1. orthorhombic FeIrO7Y2 (Imma, orthorhombic): r²SCAN+U G 87.7 GPa, Young's modulus 228 GPa, Poisson's coefficient ν 0.30, D_calc 6.84 g/cm³, bulk modulus B 191 GPa, universal anisotropy factor AU 0.14
2. tetragonal Ru2Ta2Y (I4/mmm, tetragonal): DFT (r2SCAN) ħω_p (intraband, unscreened) 3.58 eV, lowest of the three principal unscreened plasma energies 3.47 eV, ħω of the lowest plasmon 15.19 eV, total solar absorptance of an opaque surface 47 %, visible transmittance T_vis at a film thickness of 10 nm 26 %, hyperbolic bandwidth 0.00 eV
3. tetragonal Ag5CuF8 (I-4, tetragonal): DFT (r2SCAN) in-plane (ab) hole effective mass 3.0 m0, hole mass parallel to the c-axis 10 m0
4. RuGe(110) (P213) grown on Ca3PN(110) (Pm-3m): r²SCAN+rVV10 interfacial work of separation 1.87 J m-2, shortest distance across the interface 1.95 angstrom, dipole-induced potential shift at the interface 3.69 eV
5. tetragonal LaOSnTe2 (P4/nmm, tetragonal): r²SCAN+rVV10 σ_abs/V for a small spherical nanoparticle in water at λ = 400–700 nm 13 μm²/μm³, σ_abs/V for a small spherical nanoparticle in water at λ = 700–1350 nm 11 μm²/μm³
6. trigonal HfS2Se4Sn2 (P3m1, trigonal): DFT-LDA orientationally averaged effective hole mass (harmonic average) 0.551 m0
7. hexagonal GaNbRh (P63/mmc, hexagonal): DFT (r2SCAN) Ga-site Vzz 2.76 ×10²¹ V/m², EFG asymmetry parameter η at the Ga site 0.00, magnitude of CQ(Ga) 11.4 MHz, highest-frequency Ga NQR line 5.72 MHz
8. rhombohedral CrO12Sc6 (R-3, rhombohedral): r²SCAN shifted to the HSE06 gap n∞ 2.59, high-frequency relative permittivity 6.69, 589 nm refractive index 3.83, zero-frequency electronic birefringence Δn(0) 0.012, Δn(589 nm) 0.176, E_onset (direct absorption, α = 1/μm) 1.99 eV
9. Sc2NiSi2 (P4/mbm): DFT (r2SCAN) average interband contribution to Im(ε) in the 800–2500 nm range 24
10. orthorhombic Al4CuIr2Pt (C222, orthorhombic): DFT-LDA mean atomic volume 13.4 Å³ per atom
11. monoclinic CaH2P2O7 (calcium dihydrogen diphosphate) (C2/c, monoclinic), CB electrons: HSE06+SOC largest ratio of power factor to scattering time at 300 K 3.0 ×10¹⁰ W/(m K² s), largest ratio of power factor to scattering time at 600 K 8.4 ×10¹⁰ W/(m K² s), largest ratio of power factor to scattering time at 900 K 16 ×10¹⁰ W/(m K² s)
12. tetragonal Al2GaNi3 (P4/mmm, tetragonal): DFT (r2SCAN) Ga-site Vzz -1.22 ×10²¹ V/m², EFG asymmetry parameter η at the Ga site 0.00, magnitude of CQ(Ga) 5.05 MHz, highest-frequency Ga NQR line 2.53 MHz, Al-site Vzz 0.20 ×10²¹ V/m², EFG asymmetry parameter η at the Al site 0.00
13. Mg0.75Zn0.25S/Ge, strained to Ge (110): HSE06+SOC band offset VBM(Zn0.25Mg0.75S) − VBM(Ge) -2.972 eV, calculated bandgap of Mg0.75Zn0.25S 3.980 eV, calculated bandgap of Ge 0.716 eV
14. InGaS2 (R3m): r²SCAN+D4 calculated band-gap energy 1.51 eV
15. monoclinic C2CeO6Tl (C2/c, monoclinic): hybrid DFT (HSE06) calculated band-gap energy 4.45 eV
16. Chevrel-phase Mo3S4: DFT (PBEsol) ΔHf -0.77 eV/atom
17. cubic CO2 (carbon dioxide) (Fm-3m, cubic): MACE-MPA-0 (machine-learned potential) (remark: doubtful: it includes the strain energy of another functional's geometry) relative energy E_rel (reference: R-3c structure) 3006 meV atom⁻¹
18. rhombohedral Rb4Te8UY3 (R-3m, rhombohedral): r²SCAN+rVV10 mean Bader basin volume V_Bader of Rb 29.7 Å^3, mean Bader basin volume V_Bader of Y 16.8 Å^3, mean Bader basin volume V_Bader of U 24.4 Å^3, mean Bader basin volume V_Bader of Te 50.6 Å^3
19. monoclinic Ag2F14ZnZr2 (C2/m, monoclinic): DFT (r2SCAN) Ag-site Vzz -16.6 ×10²¹ V/m², EFG asymmetry parameter η at the Ag site 0.48, Zn-site Vzz -1.58 ×10²¹ V/m², EFG asymmetry parameter η at the Zn site 0.78, magnitude of CQ(Zn) 4.66 MHz, highest-frequency Zn NQR line 1.28 MHz
20. cubic Au2COSc6 (Fm-3m, cubic): DFT (r2SCAN) magnetic moment 0.17 μB/atom
21. orthorhombic CaGe2Sc (Amm2, orthorhombic): DFT (r2SCAN) CIELAB lightness L* 70, CIE 1976 a* coordinate -1, b* -5, metric chroma C*ab 6
22. tetragonal AgAlHg2Se4 (I-42m, tetragonal): r²SCAN+rVV10 bulk modulus B 56 GPa
23. Fe7(HPO4)4(PO4)2 (P-1): r²SCAN+U paramagnetic Curie temperature θp -2.8 K
24. Ta2Te8ICl (P1): rMGGAC orientationally averaged effective hole mass (harmonic average) 0.692 m0
25. GaCrO3 (C2/m): HSEsol calculated minimum direct band gap 4.46 eV, D_calc 5.49 g/cm³, signed distance to the hull of all other phases (positive above) 0 meV atom⁻¹
26. orthorhombic NiSi2Sm3 (Pnma, orthorhombic): DFT (r2SCAN) bulk modulus B 75 GPa
27. (10-11) hexagonal Cu2Nb surface (P6/mmm, hexagonal), 10.5 Å slab: r²SCAN+D3(BJ)-ATM DOS near EF (about ±0.2 eV) 0.439 states/eV per atom
28. monoclinic C13H12N2O4 (P21, monoclinic): hybrid DFT (HSE06) calculated band-gap energy 3.84 eV
29. Na(110) (Im-3m) grown on Th(110) (Fm-3m), coincidence cell 4: r²SCAN+rVV10 interfacial work of separation 0.899 J m-2, shortest distance across the interface 3.68 angstrom, work function difference (Na minus Th) -0.248 eV
30. tetragonal Ba2CrFO3 (P4/nmm, tetragonal): r²SCAN+U in-plane (ab) hole effective mass 2.2 m0
31. trigonal MgO6Ru2 (P321, trigonal), at 300 kelvin: DFT (r2SCAN) a-axis lattice thermal conductivity 17 W/mK, lattice contribution to the b-axis thermal conductivity 17 W/mK, LTC along the c-axis 20 W/mK
32. rhombohedral PtS6SnTi (R3, rhombohedral), under biaxial strain of +2% in the (0001) plane: TASK calculated smallest direct gap 1.171 eV